Compound & Space group & Theory & Remark & Result \\
\hline
Bi$_2$Ni$_4$Sb$_2$Zr$_3$ & I$\bar{4}$2m & r²SCAN & - & energy above hull 0.0 meV/atom; cohesive energy 4.72 eV/atom; density 8.50 g/cm³; formation energy with spin-orbit coupling -0.574 eV/atom \\
Cl$_8$Ga$_3$Tl & C2/m & r²SCAN+rVV10 & - & energy above hull 44 meV/atom; cohesive energy 3.12 eV/atom; density 3.31 g/cm³; formation energy with spin-orbit coupling -1.271 eV/atom \\
FGaTe & Pm & r²SCAN+rVV10 & - & energy above hull 112 meV/atom; cohesive energy 3.55 eV/atom; density 5.26 g/cm³; formation energy with spin-orbit coupling -1.403 eV/atom \\
C$_4$H$_{21}$NO$_6$ & P2$_1$/m & r²SCAN+rVV10 & - & energy above hull 41 meV/atom; cohesive energy 3.85 eV/atom; density 1.23 g/cm³ \\
triclinic neodymium orthoborate & - & r²SCAN & 4f levels left out & energy above hull 6 meV/atom; density 5.52 g/cm³ \\
Br$_8$Ga$_2$InRb & P$\bar{3}$ & r²SCAN+rVV10 & - & energy above hull 26 meV/atom; cohesive energy 2.89 eV/atom; density 3.84 g/cm³ \\
Bi2InS4F & C2/m & r²SCAN & - & energy above hull 65 meV/atom; cohesive energy 3.29 eV/atom; density 6.03 g/cm³; formation energy with spin-orbit coupling -0.755 eV/atom \\
BrKO$_3$U & Cmcm & r²SCAN & - & energy above hull 0.0 meV/atom; cohesive energy 5.53 eV/atom; density 5.20 g/cm³; formation energy with spin-orbit coupling -2.861 eV/atom \\